spinel AgIn₅S₈ was studied in r2SCAN meta-GGA (remark: without LO-TO splitting), where its maximum zone-center phonon frequency (no LO-TO splitting) equals 366 1/cm.
Within r2SCAN meta-GGA, the Ba-Sr-Au compound Ba₅SrAu₅ in C2/m (remark: metallic, and in good metals electrons carry most of the heat) is found to have a Pugh's ductility index (B/G) of 2.22, a speed of sound (longitudinal) of 2.46 km s⁻¹, a sound velocity vT (shear mode) of 1.30 km s⁻¹, an average sound speed v_avg of 1.46 km s⁻¹, a Debye temperature of 128 K and a κL,min of 0.24 W m⁻¹ K⁻¹.
Within r2SCAN meta-GGA, titanium niobium boride (TiNb₂B₄) in Immm is found to have a free-carrier plasma energy without interband screening of 4.25 eV, a smallest principal Drude plasma energy ħω_p of 4.10 eV, an energy of the lowest plasmon mode of 22.59 eV, a solar absorptance αs (opaque) of 43 %, a T_lum (film thickness 10 nm) of 23 % and a spectral extent of optical hyperbolicity of 0.00 eV.
Within r2SCAN+rVV10, molybdenum phosphide (Mo₅P₃) in Amm2 is found to have a density of 8.08 g/cc, an energy above the convex hull of competing phases of 97 meV/atom, a crystal binding energy relative to isolated atoms of 5.53 eV atom⁻¹ and a D(EF) of 0.52 per eV per atom.
Within r2SCAN meta-GGA, the Sm-Cu-Pb compound SmCuPb in P6₃mc is found to have a plasma frequency of 1.83 eV, a root mean square (RMS) electron velocity on the Fermi surface of 4.83 ×10⁵ m/s, a resistivity–mean free path product (ρλ) of 83.9 ×10⁻¹⁶ Ω m², a lowest free-carrier plasma energy of 1.22 eV, a largest intraband plasma frequency of 2.07 eV and a ρλ product along the best axis of 69.5 ×10⁻¹⁶ Ω m².
The (100) surface of Sc2Nb in C2/m (ending in ScNb over Sc) was studied in r2SCAN meta-GGA, where its electron work function equals 3.9 eV.
half-Heusler TiPtGe in F4̄3m (-1.5% biaxial strain in the (110) plane) was studied in r2SCAN meta-GGA, where its computed lowest direct bandgap equals 1.931 eV.
Within HSE06+SOC, gold tin phosphide (Au₃SnP₇) in P2₁/m is found to have a Seebeck coefficient at zero doping and T = 300 K of -158 uV/K, a Seebeck coefficient at zero doping and T = 600 K of -91 uV/K and a Seebeck coefficient at zero doping and T = 900 K of -58 uV/K.
Within r2SCAN meta-GGA, the Pd-Au-Zn compound PdAu₄Zn₅ in P4/mmm is found to have an E_f of -0.3 eV atom⁻¹.
CuTe₂Br in P2₁/c was studied in r2SCAN+rVV10, where its pressure coefficient of the band gap dE_g/dP equals -63.3 meV/GPa, its computed dE_g/d ln V equals 1.32 eV, its computed aV (lowest direct gap) equals 0.59 eV and its bulk modulus B equals 20.8 GPa.
Within r2SCAN with HSE06's shift, a-(HfO₂)₀.₈₃(SiO₂)₀.₁₇ (remark: a learned potential made the glass) is found to have a computed Tauc bandgap Eg of 5.569 eV and a n (λ = 633 nm) of 2.006.
Within r2SCAN+rVV10, barium titanium telluride (BaTiTe₃) in P6₃/mmc is found to have a ratio of absorption cross-section to particle volume for a small sphere suspended in water at wavelengths of 400 to 700 nm of 15 μm²/μm³ and a ratio of absorption cross-section to particle volume for a small sphere suspended in water at wavelengths of 700 to 1350 nm of 8.0 μm²/μm³.